DFT results

Rh3NiGa2 (P-3m1) was studied in GGA-PBEsol, where its net moment equals 0.81 μB/formula unit. Within GGA-PBE, HgMgRb4Te4 (I222) is found to have a net magnetic moment of 0.00 μB per formula unit. Within r²SCAN+rVV10, CaSO4 (Pnma) is found to have a magnetic moment of 0.00 μB per formula unit. Within r²SCAN, Pb2RbCsF6 (Pmc2_1) is found to have a net magnetic moment per formula unit of 0.00 μB.